| Crystal | Method | Cell volume [Å³] | Number of atoms in the cell | Volume per atom [Å³] |
|---|---|---|---|---|
| layered antiperovskite Br$_{3}$Li$_{7}$O$_{2}$ | GGA-PBE | 343.0 | 24 | 14.29 |